First-principles data

PBEsol run on Mo2 P3 (P-6m2) (remark: doubtful) finished: free-carrier plasma energy in the c direction = 1.711 eV, ρ0 × λ (∥ c) = 59.14 10⁻¹⁶ Ω m²